compound, space group, functional, result
Mn2Pd9Te, No. 123, r²SCAN, intraband plasma frequency 3.66 eV; RMS Fermi velocity 3.30 ×10⁵ m/s; ρλ 14.8 ×10⁻¹⁶ Ω m²; smallest principal plasma frequency 3.37 eV; maximum plasma frequency 3.80 eV; product of bulk resistivity and mean free path (ρ_0λ) along the optimal axis 13.7 ×10⁻¹⁶ Ω m²
MgMn2Ge4O12, No. 5, r²SCAN+U, Pugh's ductility index (B/G) 2.14; compressional wave velocity 6.44 km/s; shear wave velocity 3.46 km/s; average sound speed v_avg 3.86 km/s; Debye temperature T_D 503 K; amorphous limit of the lattice thermal conductivity 1.4 W/m-K